Simulation summary

| crystal | symmetry | functional | result |
|---|---|---|---|
| mu-Nb6Co7 | R-3m, #166 | PBEsol | unit cell volume (hexagonal axes, Z = 3) 514.1 Å³; volume per atom 13.18 Å³ |
| Li2HfMoO6 | R3, #146 | PBEsol | cell volume (hexagonal axes) 332.6 Å³; number of formula units Z 3 |
| ReC | Pmma, #51 | PBE | volume of the unit cell (Z = 2) 54.88 Å³ |
| Lu2PuO6 | Immm, #71 | r2SCAN+U | cell volume 216.2 Å³; number of atoms in the cell 18 |
| Janus SnSSe | P3m1 | PET-MAD-S 1.6+D3(BJ) (machine-learned potential) | unit cell volume (Z = 1) 73.17 Å³ |
| WAl3N4 | P-6m2, #187 | MS2 | unit cell volume 71.03 Å³; number of atoms in the cell 8 |
| Ca2Co2BSi | Immm | PET-OMAD-S (machine-learned potential) | cell volume V 207.7 Å³; number of atoms in the cell 12 |
| B1 LaP | - | revPBE | unit cell volume 226.4 Å³; number of atoms in the cell 8; volume per atom 28.30 Å³ |
| hexagonal HoInO3 | - | r²SCAN | unit cell volume (Z = 6) 414.6 Å³ |
| Li5Ba6Cu5MgGe4Si2S24 | P1 | r²SCAN | cell volume V 1068 Å³; number of atoms in the cell 47; volume per atom 22.73 Å³ |
| LiBeP | F-43m, #216 | HSE06 | volume of the unit cell 152.8 Å³; number of atoms in the cell 12; volume per atom 12.73 Å³ |
| CdZnTeS | Pca2_1, #29 | HSE06 | cell volume (16 atoms) 425.0 Å³ |